First-principles data

1. GeSc4Te4 [C2/m]: r²SCAN cell volume 486.2 Å³, number of formula units Z 2, volume per atom 27.01 Å³
2. CMoNTi [P3m1]: PET-MAD-S 1.6 (machine-learned potential) volume of the conventional unit cell (Z = 2) 82.20 Å³
3. As4GaNa3Sr3 [P63mc]: r²SCAN volume of the conventional unit cell 603.5 Å³, number of atoms in the cell 22
4. Rh2IrO6 [P21/c]: r²SCAN volume of the unit cell (18 atoms) 188.3 Å³
5. NaCuNiF6 [P-31c]: r²SCAN+U unit cell volume 220.5 Å³, number of formula units Z 2
6. Al2Ba3C2Hf3 [P-4m2]: SevenNet-l3i5 (machine-learned potential) (remark: doubtful: it relaxed to a cell whose proportions differ from the given one's by over 8%) unit cell volume (10 atoms) 260.7 Å³
7. ordered Sr2.5Ca0.5GeO [I4/mmm]: r²SCANh conventional cell volume 496.1 Å³, number of atoms in the cell 20, volume per atom 24.81 Å³
8. ClCs5S2 [P21/c]: r²SCAN+rVV10 cell volume 1274 Å³, number of formula units Z 4, volume per atom 39.80 Å³
9. CsGaSe2-mC64: r²SCAN unit cell volume 2075 Å³, number of formula units Z 16
10. FMnO3Sr2 [P4/nmm]: r²SCAN+rVV10 conventional cell volume (Z = 2) 189.7 Å³
11. SnP4O11 [P-1]: r²SCAN volume of the conventional unit cell 906.2 Å³, number of formula units Z 4
12. Cu5FeCl12 [P-1]: r²SCAN+U+rVV10 conventional cell volume (Z = 1) 378.9 Å³
13. CoGeSiTi [Pmn21]: optPBE-vdW unit cell volume (8 atoms) 111.0 Å³, volume per atom 13.88 Å³
14. K2Lu3O6Tl [C2/m]: HSE volume of the unit cell 377.5 Å³, number of atoms in the cell 24
15. As32Be16Ge7PtSn8 [P2]: r²SCAN unit cell volume 1341 Å³, number of formula units Z 1, volume per atom 20.95 Å³
16. AuNiSbSn [P3m1]: r²SCAN unit cell volume (Z = 1) 79.59 Å³
17. Ba2PbSiZn2 [P-6m2]: mBEEF volume of the conventional unit cell 183.5 Å³, number of formula units Z 1
18. SnHf2SiO8 [Cmmm]: LDA unit cell volume 258.9 Å³, number of formula units Z 2
19. FePSe [P21/c]: r²SCAN volume of the unit cell 173.3 Å³, number of formula units Z 4, volume per atom 14.44 Å³
20. Mg4Au3Sb [I4/mmm]: GGA-PBEsol conventional cell volume 299.8 Å³, number of atoms in the cell 16
21. Pb7S6Se [C2/m]: PET-OMAD-S (machine-learned potential) conventional cell volume (Z = 2) 731.0 Å³
22. BrCuOPb [P4/nmm]: HSE06+D3 unit cell volume (Z = 2) 162.0 Å³
23. NaMgPt2Zn4 [P4/mmm]: r²SCAN unit cell volume 120.2 Å³, number of formula units Z 1
24. stannite-type Cu2GeHgS4: MACE-MPA-0+D3(BJ) (machine-learned potential) unit cell volume 314.6 Å³, number of formula units Z 2
25. CFe8N [Fm-3m]: MACE-MPA-0 (machine-learned potential) conventional cell volume 429.2 Å³, number of formula units Z 4
26. LiCrO2 [Pnma]: r²SCAN unit cell volume 135.0 Å³, number of formula units Z 4
27. Hf3In [Pm-3m]: r²SCAN unit cell volume (Z = 1) 85.96 Å³
28. Ca3ClI2P [P4/mmm]: PET-OMAD-S (machine-learned potential) unit-cell volume 211.4 Å³, number of formula units Z 1
29. BiGaInP [R3m]: GGA-PBEsol volume of the unit cell (hexagonal axes) 339.6 Å³, number of formula units Z 3
30. CuRhTeSe3 [P21]: r²SCAN volume of the conventional unit cell (12 atoms) 240.8 Å³, volume per atom 20.07 Å³
31. In2MgPo4 [I-42m]: PET-MAD-S 1.6 (machine-learned potential) volume of the unit cell 537.5 Å³, number of atoms in the cell 14, volume per atom 38.39 Å³
32. ordered Sn0.5Ge0.5ZrO4 [P-4m2]: MACE-MPA-0 (machine-learned potential) volume of the conventional unit cell 137.2 Å³, number of atoms in the cell 12